Computed values

Cs3 F12 K1 Mn2 (P-4m2) was studied in DFT (r2SCAN) (remark: another spin order may be lower), where its total magnetic moment equals 5.99 μB per formula unit. Within DFT (r2SCAN), Mn2Rh3As (P-3m1) is found to have a total magnetic moment of 10.00 μB per formula unit. GaTaO4 (Cmmm) was studied in DFT (r2SCAN), where its magnetic moment equals 0.00 μB/formula unit. Within r2SCANh, Ba1 O6 Pb1 Ti2 (I4mm) is found to have a net moment of 0.00 μB/formula unit. Li3Tl (Fm-3m) was studied in DFT (PBE), where its net magnetic moment equals 0.00 μB per formula unit. Cl1 Li3 S3 Te1 (R3m) was studied in r2SCAN+rVV10, where its M_tot per f.u. equals 0.00 μ_B. Within DFT (r2SCAN), Co3 Mn4 Ni1 (P4/mmm) is found to have a net moment per formula unit of 2.82 μB. BaMnWO6 (P312) was studied in WC, where its total spin moment equals 3.00 μB/formula unit.